We ran r2SCAN+rVV10 on a Zr5Te4 (100)/YIr2 (110) stack and found that its ideal work of separation is 2.85 J/m^2, its minimum atom–atom distance between film and substrate is 2.62 angstrom and its work function of Zr5Te4 minus that of YIr2 is -1.09 eV. When CoPdGe (Cmcm) is calculated with DFT (r2SCAN), the largest site-resolved magnetic moment is 1.64 μ_B, the saturation magnetization is 0.00 T, the Fermi-level spin polarization magnitude is 0.00 % and the energy gain of the FM state over the most stable alternative spin configuration is -60 meV per magnetic atom. We ran r2SCAN with HSE06 band edges on Sc_Ca in fluorite CaF2 and found that its N_unpaired (q = +1) is 0.00, its N_unpaired (q = 0) is 1 and its N_unpaired (q = -1) is 2. When the (11-1) facet of LuBiO3 (C2/c) (terminated by O over BiO, from the bulk band edges) is calculated with hybrid DFT (HSE06), the conduction band minimum below the vacuum level is 3.50 eV. When SrFeAl2 (P21/m) is calculated with DFT (r2SCAN), the ΔEf is -0.09 eV atom⁻¹. When Mg2AgGaTe4 (I-42m) is calculated with HISS, the min. optical phonon freq. at Γ (imag. as negative) is 43.49 1/cm. When a Ba4Sb2O (001)/rhombohedral Al2O3 (11-23) stack is calculated with r2SCAN+rVV10, the ideal work of separation is 1.47 J/m^2, the minimum atom–atom distance between film and substrate is 2.54 angstrom and the interfacial dipole is 0.193 eV. When a hexagonal BN (0001)/monolayer GaSe stack is calculated with r2SCAN+rVV10 (remark: this method missed its lab check), the out-of-plane optical permittivity ε∞,⊥ of the film is 2.73. We ran DFT (r2SCAN) on Sr2Al6O11 (Pnnm) (at 600 K) and found that its lattice thermal conductivity is 2.2 W/m-K, its lattice thermal conductivity κ_pure of isotopically pure material is 2.2 W/m-K, its κph with boundary scattering for 100 nm grains is 2.1 W/m-K, its thermal diffusivity α (lattice only) is 0.70 mm²/s, its constant-volume volumetric heat capacity ρc_v is 3.12 MJ/(m³ K) and its heat-capacity-weighted anharmonic linewidth-to-frequency ratio in percent is 4.2. We ran DFT (r2SCAN) on delafossite AgAlO2 (R-3m) and found that its ΔEf is -2.23 eV atom⁻¹. When Ta2O5 (C2/m) is calculated with DFT (r2SCAN), the me* at 24° from [101] is 0.59 m₀, the me* along b is 0.71 m₀ and the me* at 5° from [10−1] is 1.8 m₀. When NaGaGe2O6 clinopyroxene is calculated with r2SCAN shifted to the HSE06 gap, the long-wavelength index of refraction is 1.76, the high-frequency dielectric constant ε∞ is 3.10, the real part of the complex refractive index at 589 nm is 1.78, the long-wavelength birefringence is 0.030, the refractive-index anisotropy at 589 nm is 0.031 and the Abbe number Vd is 48. We ran Boltzmann equation in PET-MAD, on a structure that the potential relaxed and DFT didn't, with Sn's mass set to 72 on Zn2Ga2SnAs4Se (I-4m2) (temperature: 300, mass of: Sn, mass: 72.0) and found that its coherence fraction κC/κL at 300 K (MLIP, BTE, one element's mass changed) is 1.31 %, its 4ph share of the total scattering rate of heat-carrying phonons at 300 K (phonon BTE with an ML potential, mass substitution on one element) is 10.9 %, its phonon mean free path at 50% cumulative lattice thermal conductivity at 300 K (BTE, machine-learning potential, one element's mass changed) is 93.2 nm, its lattice thermal conductivity along the a axis at 300 K from the Boltzmann transport equation using a machine learning interatomic potential, with the mass of one element altered is 15.92 W/m-K, its lattice thermal conductivity along the b axis at 300 K from the Boltzmann transport equation using a machine-learning potential with the atomic mass of one element changed is 15.92 W/m-K and its c-axis κL at 300 K (MLIP, phonon BTE, one element's mass modified) is 9.79 W/m-K. When Zn3Cr4(PO4)6 (P-1) is calculated with hybrid DFT (HSE06), the theoretical smallest direct gap is 4.41 eV. We ran hybrid DFT (HSE06) on AgHg2AlTe4 (I-42m) and found that its theoretical bandgap is 0.95 eV. When Ba2HfS4 (I4/mmm) (-2.25% isotropic strain within the (001) plane) is calculated with DFT (r2SCAN), the atomic volume is 26.7 Å^3/atom.